Bi5Se8 in F-43m | r²SCAN+rVV10 | energy above the convex hull 115 meV per atom | E_coh per atom 2.95 eV atom⁻¹ | density of states at the Fermi level 0.60 per eV per atom | γ_band 18.3 mJ/(mol K²) | density 6.49 g cm⁻³ | formation energy with SOC -0.205 eV atom⁻¹
iron(II) titanate (FeTiO3) in Cc | r²SCAN+U | vibrational entropy at 50 K 3.0 J/(mol K) | vibrational entropy at 100 K 16.5 J/(mol K) | vibrational entropy at 200 K 54.5 J/(mol K) | vibrational entropy at 298 K 89.0 J/(mol K) | vibrational entropy at 600 K 164.5 J/(mol K) | vibrational entropy at 1000 K 225.5 J/(mol K) [experimental value: FeTiO3 (ilmenite, R-3): standard entropy = 108.5 J/(mol K) (298 K)]
AlIr2Mn2Ti2Ge in P-4m2 | PBEsol+DMFT | Sommerfeld coefficient 24.688 mJ/(mol K²)
IrCr5 in P4/mmm, +1.5% (001) biaxial strain | PBEsol+DMFT | Sommerfeld coefficient 20.568 mJ/(mol K²)
Cd3HgTe4 in I-42m | PBEsol | lowest zone-center optical phonon frequency (negative if imaginary) 28.48 cm⁻¹ | directionally averaged linear coefficient of thermal expansion (CTE) at room temperature 4.766 ppm/°C | Grüneisen γ(300 K) 0.504 | isobaric heat capacity C_p at room temperature 195.52 J/(mol K) | entropy S at T = 298.15 K 392.72 J/(mol K)
CuLa2 in I4/mmm | r2SCAN | energy above the convex hull 35 meV per atom | E_coh per atom 4.00 eV atom⁻¹ | density of states at the Fermi level 0.98 per eV per atom | γ_band 6.93 mJ/(mol K²) | density 6.52 g cm⁻³
ZnPt2Hf in Pmmn | r2SCAN | energy above the convex hull 0.0 meV per atom | E_coh per atom 5.79 eV atom⁻¹ | density of states at the Fermi level 0.30 per eV per atom | γ_band 2.88 mJ/(mol K²) | density 16.49 g cm⁻³ | formation energy with SOC -0.973 eV atom⁻¹
Y3NiIn3Ge2 in P-62m | r2SCAN | energy above the convex hull 31 meV per atom | E_coh per atom 4.26 eV atom⁻¹ | density of states at the Fermi level 0.49 per eV per atom | γ_band 10.35 mJ/(mol K²) | density 6.96 g cm⁻³
MnNi2Si in P4/mmm | r2SCAN | energy above the convex hull 112 meV per atom | E_coh per atom 4.70 eV atom⁻¹ | density of states at the Fermi level 0.43 per eV per atom | γ_band 4.00 mJ/(mol K²) | density 7.30 g cm⁻³
ScFe2VN in P4/mmm | PBEsol+DMFT | Sommerfeld coefficient 47.995 mJ/(mol K²)
molybdenum monoarsenide (MoAs) in P-6m2 | PBEsol+DMFT | Sommerfeld coefficient 2.380 mJ/(mol K²)
CsEr6CI12 in R-3 | r²SCAN+rVV10 | C_v(50 K) 292 J/(mol K) | C_v(100 K) 418 J/(mol K) | C_v(200 K) 474 J/(mol K) | C_v(298 K) 488 J/(mol K) | C_v(600 K) 496 J/(mol K) | C_v(1000 K) 498 J/(mol K)
AlFe4Hf in F-43m | r2SCAN | energy above the convex hull 45 meV per atom | E_coh per atom 4.97 eV atom⁻¹ | density of states at the Fermi level 0.71 per eV per atom | γ_band 10.02 mJ/(mol K²) | density 8.88 g cm⁻³ | formation energy with SOC -0.199 eV atom⁻¹
PtNiGeO6 in P-31c | r²SCAN+U | C_v(50 K) 18.0 J/(mol K) | C_v(100 K) 57.6 J/(mol K) | C_v(200 K) 125.1 J/(mol K) | C_v(298 K) 164.7 J/(mol K) | C_v(600 K) 206.1 J/(mol K) | C_v(1000 K) 217.8 J/(mol K)
SnZn2GeN4 in Pmn2_1 | r2SCAN | C_v(50 K) 22.4 J/(mol K) | C_v(100 K) 61.6 J/(mol K) | C_v(200 K) 113.6 J/(mol K) | C_v(298 K) 146.4 J/(mol K) | C_v(600 K) 182.4 J/(mol K) | C_v(1000 K) 192.8 J/(mol K)
Al6AgLa in P4/mmm | r2SCAN | energy above the convex hull 31 meV per atom | E_coh per atom 3.81 eV atom⁻¹ | density of states at the Fermi level 0.25 per eV per atom | γ_band 4.80 mJ/(mol K²) | density 4.17 g cm⁻³
Al6Ga2Mn in P-62m | PBEsol+DMFT | Sommerfeld coefficient 7.506 mJ/(mol K²)
InSe3 in P1 | r²SCAN+rVV10, harmonic, at constant volume (remark: relaxed again to a b axis 6% shorter than its try's) | C_v (r2SCAN, harmonic, T = 298 K) 95.6 J/(mol K)
ZnPtCoHf in F-43m | r2SCAN | energy above the convex hull 27 meV per atom | E_coh per atom 5.21 eV atom⁻¹ | density of states at the Fermi level 0.28 per eV per atom | γ_band 2.60 mJ/(mol K²) | density 13.68 g cm⁻³ | formation energy with SOC -0.653 eV atom⁻¹
Cr5TiP3 in P2_1/m | r2SCAN | energy above the convex hull 68 meV per atom | E_coh per atom 4.10 eV atom⁻¹ | density of states at the Fermi level 0.46 per eV per atom | γ_band 9.72 mJ/(mol K²) | density 5.77 g cm⁻³
In2Pt9Cr in P4/mmm | r2SCAN | energy above the convex hull 3 meV per atom | E_coh per atom 5.35 eV atom⁻¹ | density of states at the Fermi level 1.00 per eV per atom | γ_band 28.3 mJ/(mol K²) | density 17.94 g cm⁻³ | formation energy with SOC -0.371 eV atom⁻¹
Ni5FeMg2B2 in P4/mbm | r2SCAN | energy above the convex hull 45 meV per atom | E_coh per atom 4.63 eV atom⁻¹ | density of states at the Fermi level 0.48 per eV per atom | γ_band 11.4 mJ/(mol K²) | density 6.43 g cm⁻³
TiMoRu6 in P4/mmm | PET-OMAD-S (machine-learned potential) | lowest zone-center optical phonon frequency (negative if imaginary) 127.5 cm⁻¹ | directionally averaged linear coefficient of thermal expansion (CTE) at room temperature 8.630 ppm/°C | Grüneisen γ(300 K) 2.479 | isobaric heat capacity C_p at room temperature 192.40 J/(mol K) | entropy S at T = 298.15 K 258.40 J/(mol K)
La8N5 in C2/m | r2SCAN | energy above the convex hull 57 meV per atom | E_coh per atom 5.40 eV atom⁻¹ | density of states at the Fermi level 0.63 per eV per atom | γ_band 19.2 mJ/(mol K²) | density 6.55 g cm⁻³
h-Al2Ti | PBEsol+DMFT | Sommerfeld coefficient 3.165 mJ/(mol K²)
CrHfSi in Pnma | r2SCAN | E_coh per atom 5.44 eV atom⁻¹ | density of states at the Fermi level 0.53 per eV per atom | γ_band 3.72 mJ/(mol K²) | density 9.04 g cm⁻³ | formation energy with SOC -0.600 eV atom⁻¹
Al11W4 in P-1 | r2SCAN | energy above the convex hull 64 meV per atom | E_coh per atom 4.89 eV atom⁻¹ | density of states at the Fermi level 0.31 per eV per atom | γ_band 10.9 mJ/(mol K²) | density 7.26 g cm⁻³ | formation energy with SOC -0.124 eV atom⁻¹
EuGdRuH6 in F-43m | r2SCAN | energy above the convex hull 30 meV per atom | E_coh per atom 3.56 eV atom⁻¹ | density of states at the Fermi level 0.32 per eV per atom | γ_band 6.66 mJ/(mol K²) | density 7.13 g cm⁻³
Zn4Pt5Rh in P4/mmm | r2SCAN | energy above the convex hull 20 meV per atom | E_coh per atom 4.47 eV atom⁻¹ | density of states at the Fermi level 0.36 per eV per atom | γ_band 8.6 mJ/(mol K²) | density 15.58 g cm⁻³ | formation energy with SOC -0.470 eV atom⁻¹
Sn8CoLa4 in Pmm2 | r2SCAN | energy above the convex hull 17 meV per atom | E_coh per atom 4.23 eV atom⁻¹ | density of states at the Fermi level 0.40 per eV per atom | γ_band 12.2 mJ/(mol K²) | density 7.05 g cm⁻³ | formation energy with SOC -0.657 eV atom⁻¹
In2Nb3S6 in R32 | r²SCAN+rVV10 | energy above the convex hull 18 meV per atom | E_coh per atom 5.12 eV atom⁻¹ | density of states at the Fermi level 0.27 per eV per atom | γ_band 6.9 mJ/(mol K²) | density 4.92 g cm⁻³
HgPtBa4I2 in P2/m | r²SCAN+rVV10 | energy above the convex hull 19 meV per atom | E_coh per atom 3.52 eV atom⁻¹ | density of states at the Fermi level 0.30 per eV per atom | γ_band 5.68 mJ/(mol K²) | density 6.08 g cm⁻³ | formation energy with SOC -1.183 eV atom⁻¹